TlSbSe2 in P21/m / a symmetry test for polarity (on r²SCAN+rVV10's structure) / ideal switching field 0.0 MV/cm
tetragonal tungsten bronze Sr3TiNb4O15 in P4bm / a switching path (energies and Berry phases in r²SCAN) / ideal switching field 2.4 MV/cm
K5Ti3O6F5 in P21/m / a symmetry test for polarity (on r²SCAN+rVV10's structure) / ideal switching field 0.0 MV/cm
KTbGeS4 in P21 / a switching path (energies and Berry phases in r²SCAN) / ideal switching field 10.5 MV/cm
Li3CuBr3Cl in P3m1 / a switching path (energies and Berry phases in r²SCAN+rVV10) / ideal switching field 20.2 MV/cm
NaMgBi in P63mc / a switching path (energies and Berry phases in r²SCAN+rVV10) / ideal switching field 13.5 MV/cm / ideal switching field over the depolarising field P/ε0 5.62 %
WOSCl in C2 / a switching path (energies and Berry phases in r²SCAN+rVV10) / ideal switching field 1.3 MV/cm
Bi7Ni2Fe3O18 in P3 / a switching path (energies and Berry phases in r²SCAN+U) / ideal switching field 19.5 MV/cm
SmFeO3 (samarium orthoferrite) in R3c / a switching path (energies and Berry phases in r²SCAN) / ideal switching field 1.4 MV/cm
KNdGeS4 in P21 / a switching path (energies and Berry phases in r²SCAN) / ideal switching field 7.6 MV/cm
Ge5Te4I2 in Cm / a switching path / ideal switching field 0.5 MV/cm
CsAcGeTe4 in P21 / a switching path (energies and Berry phases in r²SCAN) / ideal switching field 6.8 MV/cm